| formula | space group | functional | calculated least direct gap [eV] |
|---|---|---|---|
| LiSr2MnH6 | Fm-3m, no. 225 | HSE06 | 3.40 |
| ZnTlP | P213, no. 198 | HSE06 | 1.59 |